First-principles data

formula	symmetry	case	theory	remark	result
Os(0001) bonded to HfGeO4(001)	-	-	r²SCAN+rVV10 with HSE06 band edges	-	Schottky barrier Φn 2.17 eV
theta-aluminium oxide	-	complex of a vacant O site and substitutional Ga on the Al site (Va_O–Ga_Al)	HSE	Ga_Al–v_O(+2) has rearranged away from the named sites	pair binding energy ((Ga_Al-Va_O)•• formed from Ga_Al× + Va_O••, isolated defects minus complex) 0.03 eV
K3Ru2O6	R3	-	r²SCAN	-	ΔE_hull 0.0 meV atom⁻¹; energy of cohesion 4.40 eV per atom; mass density 3.94 g/cm^3
LaMg3Si8	P-4m2	-	r²SCAN	-	maximum phonon frequency ω_max at the Gamma point (no NAC) 525 cm⁻¹; hydrostatic bulk modulus 64 GPa
Ca3Ge4	P63/m	interstitial H, in the growth that favours it most	r²SCAN with HSE06 band edges	further charges may be stable	formation energy E_f of the defect with charge +1 for a Fermi level at the top of the valence band 0.63 eV; formation energy E_f of the defect with charge 0 for a Fermi level at the top of the valence band 1.07 eV; formation energy E_f of the defect with charge -1 for a Fermi level at the top of the valence band 1.50 eV
rutile germanium oxide	-	Co interstitial migration, q=+3	r²SCAN	At the highest saddle the closed shell isn't the lowest electronic state; If the spin changes on the way, to 4 unpaired electrons, the barrier in r2SCAN in the smaller cell could be as low as 1.75 eV; If the spin changes on the way, to 2 unpaired electrons, the barrier in r2SCAN could be as low as 1.59 eV; If the spin changes on the way, to 2 unpaired electrons, the barrier in HSE06 could be as low as 1.46 eV	migration energy barrier along the [1 -1 0] direction 3.00 eV; Em (3D, upper bound) 3.09 eV
KTl3F6	I4/m	-	HSE	-	calculated minimum direct band gap 4.51 eV; calculated SOC-corrected band gap 4.44 eV; calculated smallest direct gap including spin–orbit coupling (SOC) 4.44 eV
KLaIn2Br6	R3	-	HSE	-	calculated minimum direct band gap 4.19 eV; calculated SOC-corrected band gap 3.91 eV
two-layer TaCoTe3	-	-	r²SCAN+rVV10	this method failed a lab check: work of separation	interfacial work of separation 0.327 J/m²
Er2CF2	P-3m1	-	r²SCAN	4f levels left out	ΔE_hull 0.0 meV atom⁻¹; mass density 9.10 g/cm^3
KCuI2	I-42d	-	GGA-PBEsol	doubtful: it relaxed to a cell whose proportions differ from the given one's by over 8%	wavenumber of the lowest-lying optical phonon at the Brillouin zone centre (negative if imaginary) 24.19 cm⁻¹; ε∞ (isotropic average) 4.446; n_avg (long-wavelength limit, mean over directions) 2.108
ordered TaGa1.5Al1.5	P-4m2	-	r²SCAN	-	Bader volume averaged over Ta sites 19.2 Å3; Bader volume averaged over Ga sites 17.1 Å3; Bader volume averaged over Al sites 11.7 Å3
Rb3Pr3P4S16	P-1	Pr interstitial (Pr_i)	r²SCAN+rVV10 with HSE06 band edges	further charges may be stable; 4f levels left out	(-/3-) defect level above the top of the valence band 3.06 eV; (-/3-) defect level below the bottom of the conduction band 0.21 eV
PuTl3	Pm-3m	+1.5% isotropic strain within the (111) plane	r²SCAN	-	N(E) within ~0.4 eV of EF 1.470 states/eV per atom; maximum site-projected spin moment 5.617 μ_B
ordered Hf0.5Ti0.5PtW	Imm2	-	PET-OMat-S (machine-learned potential)	without LO-TO splitting	top zone-centre optical mode 255 cm⁻¹
CaHoCuSe3	Cmcm	-	r²SCAN	-	Bader volume averaged over Ca sites 14.4 Å3; Bader volume averaged over Ho sites 15.5 Å3; Bader volume averaged over Cu sites 14.2 Å3; Bader volume averaged over Se sites 31.4 Å3